UNiPN (space group P4/nmm) by DFT (r2SCAN) => unit cell volume (8 atoms) 112.6 Å³, volume per atom 14.07 Å³
RuTiCN (space group P3m1) by DFT-PBEsol => volume of the unit cell (8 atoms) 77.88 Å³, volume per atom 9.735 Å³